| formula | space group | theory | remark | result |
|---|---|---|---|---|
| TaSi3C4 | R3m, no. 160 | DFT (PBEsol) | - | unit-cell volume (hexagonal axes, 24 atoms) 270.5 Å³ |
| BeSnSb2 | I-42d, no. 122 | r2SCAN+rVV10 | - | unit cell volume (16 atoms) 445.0 Å³ |
| AgScInAl | Pmmm, no. 47 | DFT (PBEsol) | - | conventional cell volume (4 atoms) 75.42 Å³ |
| In3SbTe2 | C2/c, no. 15 | r2SCAN meta-GGA | - | conventional cell volume (24 atoms) 705.2 Å³; volume per atom 29.38 Å³ |
| LiTaN2 | I-42d, no. 122 | r2SCAN meta-GGA | - | conventional cell volume (16 atoms) 209.8 Å³; volume per atom 13.11 Å³ |
| Ni5AlAs | P4/mmm, no. 123 | LAK | - | cell volume 86.68 Å³; number of formula units Z 1 |
| WP | P6_3/mmc, no. 194 | PW91 | - | unit cell volume (Z = 2) 58.81 Å³ |
| AgInSiSe4 | I-4, no. 82 | r2SCAN meta-GGA | - | unit cell volume (14 atoms) 386.1 Å³; volume per atom 27.58 Å³ |
| C15 GdFe2 | - | DFT (PBEsol) | - | volume of the conventional unit cell 361.0 Å³; number of formula units Z 8; volume per atom 15.04 Å³ |
| Y5In2O | Pnma, no. 62 | r2SCAN meta-GGA | - | conventional cell volume 815.0 Å³; number of atoms in the cell 32 |
| Pd3Cu3Sn2 | R-3m, no. 166 | DFT (PBE) | - | volume of the conventional unit cell (hexagonal axes) 373.0 Å³; number of formula units Z 3; volume per atom 15.54 Å³ |
| HfN | P63/mmc | DFT (PBE) | - | cell volume (4 atoms) 47.17 Å³ |
| MnFePdNi9 | P4mm, no. 99 | PET-OMat-S (machine-learned potential) | - | conventional cell volume (12 atoms) 137.2 Å³ |
| full-Heusler Co2FeGa | - | revPBE | - | unit-cell volume 190.7 Å³; number of atoms in the cell 16 |
| rock-salt ZnO | Fm-3m | DFT-LDA | - | volume of the unit cell 75.69 Å³; number of formula units Z 4 |
| MnFe3B4 | C2/c | MACE-MPA-0 (machine-learned potential) | - | cell volume V 248.8 Å³; number of formula units Z 4 |
| Ca7CrV8O16 | P1 | HSE06 hybrid DFT | - | volume of the conventional unit cell 364.8 Å³; number of atoms in the cell 32 |
| β-brass (CuZn) | Pm-3m, no. 221 | optB86b-vdW | - | unit-cell volume (2 atoms) 25.34 Å³ |
| Cu4InGaAl2O8 | P2/m, no. 10 | DFT (PBE) | - | cell volume V (16 atoms) 184.6 Å³; volume per atom 11.54 Å³ |
| BaLaNiRuO6 | I-4, no. 82 | DFT (PBEsol) | doubtful: a missing or small moment may come from starting with too little spin, or none | volume of the unit cell (20 atoms) 241.5 Å³ |
| As2Sb2S3Se3 | R3m | r2SCAN+D3(BJ) | - | unit cell volume (hexagonal axes) 706.7 Å³; number of formula units Z 3 |
| AgZnInSe3 | Cm, no. 8 | r2SCAN+rVV10 | - | unit cell volume (12 atoms) 309.1 Å³ |
| Pt4CuAl3 | Fmmm, no. 69 | EAM (force field) | doubtful: it relaxed to a cell whose proportions differ from the given one's by over 8% | volume of the unit cell 466.0 Å³; number of atoms in the cell 32; volume per atom 14.56 Å³ |
| ZnGeP2 | Pmm2 | HSE06 hybrid DFT | - | unit cell volume 80.09 Å³; number of formula units Z 1 |